Simulation summary

HSE06 gives Li3MnAmN3 [R-3, #148] a calculated bandgap of 0.58 eV. HSE06 gives RbMgMnBr5 [C2/c, #15] a calculated bandgap of 4.83 eV.